ordered In0.6Ga0.4As0.2Sb0.8 (space group R3m) / PET-MAD-S 1.6 (machine-learned potential) / formation energy: -0.25 eV/atom
TlCuPaS4 (space group P2_1/m) / r2SCAN / permittivity at 633 nm (ε1): 9.7 / permittivity at 633 nm (ε2): 11
Cs2CaCu2Cl6 (space group C2/m) / r2SCAN+rVV10 / electron mass (along b): 0.42 m_e / electron mass (at 6° from a): 0.48 m_e / electron mass (at 6° from the normal to the ab plane): 0.68 m_e
Sc4NiIrCu2 (space group R-3m) / r2SCAN / formation energy: -0.55 eV/atom